Within r2SCAN, BaPdAuIn [R3m] is found to have a reflectance at 450 nm of 44 %, a reflectance at 550 nm of 53 %, a reflectance at 633 nm of 61 % and a reflectance at 650 nm of 62 %.

Sc₂MnTiO₆ [R3] was studied in HSE06, where its net magnetic moment μ equals 0.50 μ_B/atom.

Within r²SCAN with HSE06's shift, amorphous Sb28Ge24Se25Te23 (remark: a learned potential made the glass; this method failed a lab check: Tauc gap, between like materials) is found to have a calculated band gap energy by the Tauc method of 0.577 eV.

Within PBEsol, Y₂Mn₃CoGe₄ [P4̄m2] is found to have a formation energy of -0.56 eV per atom.